{"compound": "Zn2Mo3O8", "space_group": "P63mc", "system": "temperature: 900, bands: hse06, carriers: electrons, doping: 19", "method": "AMSET without the carriers' screening of phonons (r²SCAN's bands fitted to HSE06's, with spin-orbit coupling)", "AMSET electron drift mobility at T = 900 K [cm2/V·s]": 0.0, "electron mobility μe at 900 K along the second-highest-mobility axis (AMSET) [cm2/V·s]": 0.0, "polar optical phonon (POP) fraction of intrinsic electron scattering at 900 K [%]": 98, "electron POP scattering rate at 900 K (undoped crystal) [per ps]": 747.9, "AMSET carrier mobility at an n-type doping level of 10¹⁹ cm⁻³ and T = 900 K [cm2/V·s]": 0.0, "σ (AMSET, ne = 10¹⁹ cm⁻³, T = 900 K) [S/cm]": 0.00}
{"compound": "Te8S", "space_group": "C2", "system": "temperature: 900, bands: hse06, carriers: electrons, doping: 19", "method": "AMSET without the carriers' screening of phonons (r²SCAN's bands fitted to HSE06's, with spin-orbit coupling)", "AMSET electron drift mobility at T = 900 K [cm2/V·s]": 15, "electron mobility μe at 900 K along the second-highest-mobility axis (AMSET) [cm2/V·s]": 15, "polar optical phonon (POP) fraction of intrinsic electron scattering at 900 K [%]": 73, "electron POP scattering rate at 900 K (undoped crystal) [per ps]": 82.8, "AMSET carrier mobility at an n-type doping level of 10¹⁹ cm⁻³ and T = 900 K [cm2/V·s]": 14, "σ (AMSET, ne = 10¹⁹ cm⁻³, T = 900 K) [S/cm]": 23}